Simulation summary

We ran r²SCAN, harmonic, at constant volume on MoN2 (P-6m2) and found that its harmonic vibrational heat capacity at 298 K calculated with r2SCAN is 44.4 J/(mol K). When ScHfN2 (R-3m) is calculated with r²SCAN, harmonic, at constant volume, the harmonic vibrational heat capacity at 298 K calculated with r2SCAN is 76.8 J/(mol K). We ran r²SCAN, harmonic, at constant volume on Hf3Si2 (P4/mbm) and found that its harmonic vibrational heat capacity at 298 K calculated with r2SCAN is 113.0 J/(mol K). We ran r²SCAN, harmonic, at constant volume on Ti2AlC MAX phase (P63/mmc) (element: Al) and found that its harmonic vibrational heat capacity at 298 K calculated with r2SCAN is 77.6 J/(mol K). Measurements on it find a heat capacity of 78 J/(mol K) (ceramic, 298 K). We ran r²SCAN, harmonic, at constant volume on ordered Sc0.5Ga0.5N (Pna21) and found that its harmonic vibrational heat capacity at 298 K calculated with r2SCAN is 36.4 J/(mol K). We ran r²SCAN, harmonic, at constant volume on Bi2LaO4I (P4/mmm) and found that its harmonic vibrational heat capacity at 298 K calculated with r2SCAN is 175.2 J/(mol K). When Cd3ZnTe4 (P-43m) is calculated with r²SCAN+rVV10, harmonic, at constant volume, the harmonic vibrational heat capacity at 298 K calculated with r2SCAN is 194.4 J/(mol K). When V2Ga2PtTe7 (P3m1) is calculated with r²SCAN+D4, harmonic, at constant volume, the harmonic vibrational heat capacity at 298 K calculated with r2SCAN is 287 J/(mol K). When Nb2CuSi2 (P4/mbm) (element: Cu) is calculated with r²SCAN, harmonic, at constant volume, the harmonic vibrational heat capacity at 298 K calculated with r2SCAN is 110.5 J/(mol K). We ran r²SCAN, harmonic, at constant volume on V2TiO7 (Pa-3) and found that its harmonic vibrational heat capacity at 298 K calculated with r2SCAN is 183 J/(mol K). When CaNi31 (I4/mmm) is calculated with r²SCAN, harmonic, at constant volume, the harmonic vibrational heat capacity at 298 K calculated with r2SCAN is 736 J/(mol K). When CaNi6Si4 (P-6m2) (element: Ni) is calculated with r²SCAN, harmonic, at constant volume, the harmonic vibrational heat capacity at 298 K calculated with r2SCAN is 242 J/(mol K). We ran r²SCAN+rVV10, harmonic, at constant volume on MgAg2SiSe4 (I-42m) and found that its harmonic vibrational heat capacity at 298 K calculated with r2SCAN is 185.6 J/(mol K). We ran r²SCAN, harmonic, at constant volume on Pt4KGe2 (P42/mnm) and found that its harmonic vibrational heat capacity at 298 K calculated with r2SCAN is 168.0 J/(mol K). We ran r²SCAN, harmonic, at constant volume on Pd2BaP2 (I4/mmm) (element: Pd) and found that its harmonic vibrational heat capacity at 298 K calculated with r2SCAN is 118.5 J/(mol K). When Sn3Ir2 (P63/mmc) is calculated with r²SCAN, harmonic, at constant volume, the harmonic vibrational heat capacity at 298 K calculated with r2SCAN is 120.5 J/(mol K).